With r2SCAN+D3(BJ), we obtain for ZrTeFI (R3m) (ordered, space group R3m, 55% unlike pairs) an energy per atom referenced to the R3m-ordered phase with 40% unlike pairs of 11.23 meV atom⁻¹.
Calculations on Rb2NpSnSe4 (P2/m) with r2SCAN+rVV10 shifted to the HSE06 gap yield a refractive index along the c axis at 589 nm of 2.57, a n(589 nm) for E ⊥ bc of 2.66 and a n$_b$(589 nm) of 2.74.